Computed values

With PET-OMat-S (machine-learned potential), we obtain for Y3Cu3AlIn2 in Amm2 a cell volume V (Z = 2) of 369.5 Å³. With SevenNet-l3i5 (machine-learned potential), we obtain for Al5PAs2Sb2 in #44 a volume of the conventional unit cell of 512.2 Å³ and a number of atoms in the cell of 20.